Formula, Space group, Functional, Result
CuPt-ordered GaAlAs2, R3m, GFN1-xTB (tight binding), unit cell volume (hexagonal axes) 273.9 Å³; number of formula units Z 3
TiNb₂Si₂, No. 127, PET-MAD-S 1.6 (machine-learned potential), conventional cell volume (10 atoms) 156.0 Å³
Mg₂Fe₂Se₅, No. 164, r2SCAN+rVV10, unit cell volume 204.7 Å³; number of atoms in the cell 9
Ca₂W₃O₈, No. 8, r2SCAN+U, cell volume V (26 atoms) 328.1 Å³
YScAlN₃, No. 156, PBEsol, unit cell volume (Z = 1) 67.42 Å³
Sr₂Pd₂GeP, No. 187, PBEsol, unit cell volume 135.9 Å³; number of formula units Z 1
V₂GeSi₃, No. 5, PET-OMat-S (machine-learned potential), cell volume 159.7 Å³; number of formula units Z 2
Sc3RhGaAl2Ge2, Amm2, HSE12, volume of the unit cell 309.2 Å³; number of formula units Z 2
Hf₂CoNi, No. 225, r2SCAN, cell volume V (Z = 4) 253.4 Å³
Hf₂Nb₂Ta₃TiC₈, No. 1, r2SCAN, cell volume V (Z = 1) 181.4 Å³; volume per atom 11.34 Å³
Tm3PbSi, Pm-3m, r2SCAN, volume of the conventional unit cell (5 atoms) 153.6 Å³
Mo₂ZrS₄Te₂, No. 164, r2SCAN+rVV10, unit-cell volume 196.2 Å³; number of atoms in the cell 9
TiNiSn, No. 194, r2SCAN, cell volume (Z = 2) 94.45 Å³
gamma-WO₃, -, r2SCAN, unit cell volume (Z = 8) 431.6 Å³; volume per atom 13.49 Å³
Bi3TiAl2O9, P4/mmm, PBEsol, conventional cell volume 167.4 Å³; number of formula units Z 1; volume per atom 11.16 Å³
B2 NiMn, Pm-3m, PBEsol, volume of the unit cell (2 atoms) 23.70 Å³
LaAlN₂, No. 61, HSE06, cell volume V (64 atoms) 905.6 Å³
KNaAu3In, R3m, r2SCAN, conventional cell volume (hexagonal axes) 412.2 Å³; number of formula units Z 3
CuAu₂Sb₂, No. 139, PET-MAD-S 1.6 (machine-learned potential), unit cell volume (10 atoms) 219.7 Å³; volume per atom 21.97 Å³
MoW6Al, C2/m, r2SCAN, cell volume V (Z = 2) 251.2 Å³
V₃Te₂, No. 139, LDA, volume of the conventional unit cell 182.8 Å³; number of atoms in the cell 10
SnPtS3Se, Pm, PET-OMat-S+D3(BJ) (machine-learned potential), unit-cell volume 123.5 Å³; number of atoms in the cell 6
wurtzite SiGe, P63mc, GFN1-xTB (tight binding), volume of the unit cell (4 atoms) 92.64 Å³
BeZn₃S₂Se₂, No. 35, PET-OMat-S (machine-learned potential), unit cell volume (16 atoms) 324.0 Å³
ordered Ba₀.₅Sr₀.₅Au, No. 123, r2SCAN, conventional cell volume 118.4 Å³; number of atoms in the cell 4; volume per atom 29.59 Å³
Cs₂ScLuS₄, No. 164, TM, unit cell volume 209.8 Å³; number of formula units Z 1
Nb₂MoAl₇Co, No. 8, r2SCAN+rVV10, unit cell volume 330.4 Å³; number of atoms in the cell 22
MnCd₃O₄, No. 123, MACE-MPA-0 (machine-learned potential), unit-cell volume 105.2 Å³; number of formula units Z 1
Fe6Co2NiSi3, Imm2, PBEsol, conventional cell volume (Z = 2) 256.2 Å³
ScTaO₄, No. 30, PBEsol, volume of the unit cell 138.5 Å³; number of formula units Z 2
IrCu₅, No. 12, SevenNet-0 (machine-learned potential), unit cell volume 148.5 Å³; number of formula units Z 2
monoclinic InSe, C2/m, r2SCAN+rVV10, unit cell volume 213.2 Å³; number of formula units Z 4